DFT results

ScCs$_{3}$Sb$_{2}$Te$_{6}$ (C2/m); r²SCAN+rVV10; shortest Sc–Te bond length: 2.97 Å; shortest Sb–Te bond length: 3.08 Å; shortest Cs–Te bond length: 3.75 Å
delafossite InAgO$_{2}$, O self-interstitial; r²SCAN with HSE06 band edges (remark: further charges may be stable); unpaired electron number in the q = +1 state: 1; unpaired electron number in the q = 0 state: 2
Ni$_{2}$Nb (C2/m); GGA-PBEsol; volumetric mass density: 9.218 g/cc; average nearest-neighbour interatomic distance: 2.558 Å; mean Ni–neighbor distance (12 nearest neighbors): 2.613 Å
Cu$_{2}$MnAs$_{2}$O$_{8}$ (P$\bar{1}$); r²SCAN+U; second-order elastic constant C$_{24}$: 3.0 GPa; second-order elastic constant C$_{25}$: -3.9 GPa; second-order elastic constant C$_{26}$: 4.1 GPa; second-order elastic constant C$_{34}$: 30.4 GPa; second-order elastic constant C$_{35}$: 16.9 GPa; second-order elastic constant C$_{36}$: 3.8 GPa
Al$_{2}$Sr$_{3}$As$_{4}$ (C2/c), (001) face, top layer a half-occupied layer of Sr, then AlAs, from the bulk band edges; HSE06; surface electron affinity χ: 2.0 eV
brownmillerite GaFeCa$_{2}$O$_{5}$; r²SCAN+U; second-order elastic constant C$_{11}$: 226 GPa; second-order elastic constant C$_{12}$: 89.8 GPa; second-order elastic constant C$_{13}$: 96.7 GPa; second-order elastic constant C$_{22}$: 210 GPa; second-order elastic constant C$_{23}$: 109 GPa; second-order elastic constant C$_{33}$: 238 GPa
Cd$_{4}$Te$_{3}$Se (R3m); r²SCAN and r²SCAN+rVV10 (remark: signs depend on the cell's orientation); ionic Pockels coefficient r33: 0.13 pm/V; ionic Pockels coefficient r22: 0.55 pm/V; ionic Pockels coefficient r13: -0.45 pm/V; ionic Pockels coefficient r51: -0.40 pm/V
Ca3Mg3InGa2 (P-62m); r²SCAN; second-order elastic constant C$_{11}$: 75.1 GPa; second-order elastic constant C$_{12}$: 13.2 GPa; second-order elastic constant C$_{13}$: 40.5 GPa; second-order elastic constant C$_{33}$: 33.8 GPa; second-order elastic constant C$_{44}$: 44.2 GPa
Sn$_{2}$Mg$_{2}$La (I4/mmm); r²SCAN; principal EFG component V$_{zz}$ at the La site: 4.04 ×10²¹ V/m²; electric field gradient asymmetry η at the lanthanum nucleus: 0.00; absolute value of eQV_zz/h at the lanthanum nucleus: 20.1 MHz; highest La NQR frequency: 4.32 MHz; principal EFG component V$_{zz}$ at the Mg site: -0.11 ×10²¹ V/m²; electric field gradient asymmetry η at the magnesium nucleus: 0.00
P4/nmm PbClF(001) covered by Fm$\bar{3}$m Pt(100); r²SCAN+rVV10 (remark: this method failed a lab check: work of separation); interface separation energy: 0.94 J/m²
Bi$_{4}$Sr$_{8}$OF$_{2}$ (I4/mmm); r²SCAN+rVV10; shortest Sr–O bond length: 2.48 Å; shortest Sr–F bond length: 2.49 Å; shortest Sr–Bi bond length: 3.36 Å; shortest Bi–F bond length: 3.38 Å
Ag3Sn3Se8 (R-3m); HSE06; max. abs. magnetic moment per Ag atom (within atomic spheres): 0.19 μB
Al$_{4}$Ir$_{3}$MgLa$_{2}$ (P$\bar{4}$m2); r²SCAN; wavelength of the reflectance dip: 560 nm; reflectance at the local minimum of the reflection spectrum: 48 %
PaAg$_{2}$Tl$_{3}$Se$_{6}$ (C2/m); r²SCAN+rVV10; reflectivity (450 nm): 31 %; reflectivity (550 nm): 32 %; reflectivity (633 nm): 37 %; reflectivity (650 nm): 37 %
GdHS (P$\bar{6}$m2); r²SCAN; Weiss temperature θ$_{W}$: -22 K
β-Na$_{2}$S$_{2}$ (P6$_{3}$/mmc); r²SCAN; average on-site harmonic force constant for sodium: 39 N/m; average on-site harmonic force constant for sulfur: 100 N/m